DFT results

[r2SCAN] rhombohedral SrAg₃S₃ (No. 148): Re(ε) at 633 nm = 3.3, ε″(633 nm) = 0.28
[r2SCAN] hexagonal ErNi₄B (No. 191): superconducting transition temperature for μ* = 0.10 without 4f moments = 0.00 K, superconducting transition temperature for μ* = 0.16 without 4f moments = 0.00 K
[the Bethe-Salpeter equation (on r²SCAN's bands)] orthorhombic Cs₄Ta₂S₁₁ (No. 29): lowest singlet exciton binding energy from the Bethe–Salpeter equation = 0.967 eV, offset above S1 of the lowest singlet exciton that is not optically dark = 0.000 meV
[r²SCAN shifted to the HSE06 gap] cubic Rb₂Cd₂Be₃F₁₂ (No. 198): threshold energy for direct absorption of 10 per micrometer = 8.56 eV, direct optical absorption coefficient α at λ = 589 nm = 0.00 per μm, ideal solar cell efficiency for a 0.5 μm thick absorber with direct absorption only = 0.0 %
[r²SCAN with spin–orbit coupling] trigonal BaCu₂SnS₄ (No. 152) (remark: The undoped crystal's own electrons and holes change the coefficient by 10 μV/K or more up to 10¹⁹ per cm³ at 900 K, and the second set's often at heavier doping and lower temperature too. Those values, of which some even have their sign reversed, hang on the gap, and on giving electrons and holes the same relaxation time. r2SCAN usually makes a gap too narrow. HSE06 gives these bands a gap of 1.60 eV): S (undoped, 600 K) = -506 μV/K, S (undoped, 900 K) = -358 μV/K
[HSE06] rhombohedral ordered CaSn₀.₇₅Ge₀.₂₅N₂ (No. 166): computed band gap including spin-orbit coupling = 2.56 eV
[r2SCAN] trigonal SrMgAg₂In₂ (No. 164), under biaxial strain of -0.5% in the (0001) plane: out-of-plane strain normal to (0001) = 0.315 %
[PET-OMat-S (machine-learned potential)] monoclinic ordered K₀.₅Rb₀.₅CdSbCl₆ (No. 5) (remark: without LO-TO splitting): highest phonon wavenumber at q = 0 (without LO–TO splitting) = 241 cm^-1